Calculated properties

Compound  Space group  Case  Theory  Result
LiSi₂P₃  Imm2  -  GGA-PBEsol  rise of pressure for each kelvin at fixed volume and 300 K by PBEsol 0.86 MPa/K
CsCH₃  P6₃mc  gap: HSE06  the Bethe-Salpeter equation (on r2SCAN's bands)  binding energy of the lowest singlet exciton by the Bethe-Salpeter equation 0.771 eV; height of the first bright exciton above the lowest singlet 0.000 meV; total oscillator strength of the first bright exciton 1.19 per nm³; best-polarised oscillator strength of the first bright exciton 3.6 per nm³; height of the lowest singlet exciton above the lowest triplet 176.4 meV